First-principles data

With r²SCAN, we obtain for 1:2 ordered perovskite Nb2MgBa3O9 a unit-cell volume of 205.8 Å³ and a number of atoms in the cell of 15.
With GGA-PBEsol, we obtain for GaIn3SbP3 [R3m] a unit-cell volume (hexagonal axes, 24 atoms) of 625.6 Å³.
With MACE-MPA-0 (machine-learned potential), we obtain for BiCa5PO2 [Cm] a unit-cell volume of 419.3 Å³, a number of formula units Z of 2 and a volume per atom of 23.30 Å³.
With r2SCAN+D3(BJ)-ATM, we obtain for WReSe3Te [P3m1] a unit-cell volume of 129.7 Å³ and a number of formula units Z of 1.
Calculations on rocksalt CdS [Fm-3m] with rSCAN yield a unit-cell volume of 161.6 Å³ and a number of formula units Z of 4.
With r2SCAN+rVV10, we obtain for Ge3MoSe6 [P3m1] a unit-cell volume (10 atoms) of 232.6 Å³.
Calculations on Al5PSb4 [R3m] with PET-OMAD-S+D3(BJ) (machine-learned potential) yield a unit-cell volume (hexagonal axes) of 791.2 Å³, a number of formula units Z of 3 and a volume per atom of 26.37 Å³.
Calculations on TaSi [Cmcm] with GGA-PBEsol yield a unit-cell volume (8 atoms) of 120.0 Å³ and a volume per atom of 14.99 Å³.